Crystal, Space group, System, Theory, Result
(001) MoV2Ge6 surface, "C222, no. 21", 6.6 Å slab, PBEsol+DMFT, electronic heat capacity coefficient γ 64.332 mJ/(mol K²)
BeTm2B3C2, "Pmc2_1, no. 26", -, first-order quasi-harmonic phonons in HSE06 (with r2SCAN's k-mesh correction), mean linear thermal expansion at 300 K by HSE06 6.4 10⁻⁶/K; mean linear thermal expansion from 300 to 1000 K by HSE06 8.2 10⁻⁶/K; mean Grüneisen parameter at 300 K by HSE06 1.28; thermal pressure coefficient at 300 K by HSE06 3.19 MPa/K; Reuss bulk modulus at 300 K by HSE06 163.8 GPa; heat capacity at constant pressure at 300 K by HSE06 128.8 J/(mol K)
TaMn2FeC, P4/mmm, -, r2SCAN, energy above hull 287 meV/atom; cohesive energy 5.33 eV/atom; states at Fermi level 0.33 per eV per atom; unenhanced Sommerfeld coefficient 3.95 mJ/(mol K²); density 10.63 g/cm³; formation energy with spin-orbit coupling 0.010 eV/atom
tetragonal InAgSe2, -, -, r2SCAN+rVV10, isochoric heat capacity (50 K) 46.0 J/(mol K); isochoric heat capacity (100 K) 74.8 J/(mol K); isochoric heat capacity (200 K) 92.0 J/(mol K); isochoric heat capacity (298 K) 96.0 J/(mol K); isochoric heat capacity (600 K) 98.8 J/(mol K); isochoric heat capacity (1000 K) 99.6 J/(mol K)
V4AsPN2, "P-6m2, no. 187", -, r2SCAN, energy above hull 141 meV/atom; cohesive energy 5.25 eV/atom; states at Fermi level 0.68 per eV per atom; unenhanced Sommerfeld coefficient 12.80 mJ/(mol K²); density 6.08 g/cm³
Tl3Ba4Li, "R-3m, no. 166", -, r2SCAN, energy above hull 18 meV/atom; cohesive energy 2.41 eV/atom; states at Fermi level 0.60 per eV per atom; unenhanced Sommerfeld coefficient 11.28 mJ/(mol K²); density 6.13 g/cm³; formation energy with spin-orbit coupling -0.451 eV/atom
Ru-1212 (RuCu2GdSr2O8), "P4/mmm, no. 123", -, r2SCAN, energy above hull 22 meV/atom; cohesive energy 5.29 eV/atom; states at Fermi level 0.02 per eV per atom; unenhanced Sommerfeld coefficient 0.7 mJ/(mol K²); density 6.71 g/cm³
BaGa2GeSe6, P1, -, "r2SCAN, harmonic, at constant volume", harmonic heat capacity at 298 K by r2SCAN 236 J/(mol K)